Compound; Space group; Theory; E_f [eV/atom]; experimental value
GaSe; Fm-3m; OFR2; -0.39; GaSe (phase not stated): formation enthalpy -38 kcal/mol (298 K)
CdSn5Sb2; I-42m; r2SCAN+rVV10; 0.07; -